Computed values

According to r²SCAN, trigonal Pr₆O₇Se₂ [No. 157] has a cell volume of 297.1 Å³, a number of formula units Z of 1 and a volume per atom of 19.81 Å³. At the SCAN+rVV10 level, orthorhombic Pt₂CuIn [No. 47] shows a conventional cell volume (Z = 1) of 59.82 Å³ and a volume per atom of 14.96 Å³. According to r²SCAN, tetragonal Na₇Li [No. 123] has a cell volume V of 283.1 Å³ and a number of formula units Z of 1. At the r²SCAN level, hexagonal soda ash [No. 193] shows a unit cell volume of 127.9 Å³, a number of atoms in the cell of 12 and a volume per atom of 10.66 Å³. According to MACE-MPA-0+D3(BJ) (machine-learned potential), monoclinic iodine bromide [No. 14] has a cell volume V of 627.6 Å³, a number of atoms in the cell of 16 and a volume per atom of 39.23 Å³. At the r²SCAN level, Mn3Sn [Fm-3m] shows a unit cell volume of 261.4 Å³ and a number of atoms in the cell of 16. At the PBEsol level, hexagonal ZrWAlC [No. 186] shows a cell volume V (8 atoms) of 117.5 Å³ and a volume per atom of 14.69 Å³. According to r²SCAN, orthorhombic Np₂IrZnGe₂ [No. 26] has a unit cell volume (12 atoms) of 244.9 Å³. According to revPBE, trigonal In₂GaTe₃ [No. 164] has a unit cell volume (6 atoms) of 181.6 Å³. At the PBEsol level, Ba2V2O7 [C2/m] shows a unit cell volume of 397.1 Å³ and a number of atoms in the cell of 22. According to r2SCAN+rVV10, monoclinic NaC₄ [No. 12] has a cell volume (20 atoms) of 320.6 Å³. According to SevenNet-0 (machine-learned potential), monoclinic MoTa₂VO₈ [No. 8] has a unit cell volume of 333.8 Å³ and a number of atoms in the cell of 24. At the PBE level, NaSbSeTe [P3m1] (remark: doubtful: it relaxed to a cell whose proportions differ from the given one's by over 8%) shows a unit-cell volume (Z = 1) of 148.9 Å³. According to PBEsol, monoclinic In₄Ga₃BAl₂Sb₁₀ [No. 5] has a cell volume V (40 atoms) of 1190 Å³. According to r²SCAN, rhombohedral SmGeO [No. 166] has a unit cell volume (hexagonal axes, 18 atoms) of 336.1 Å³. According to r²SCAN, monoclinic La₄IrPd₂ [No. 12] has a volume of the conventional unit cell of 402.2 Å³ and a number of formula units Z of 2.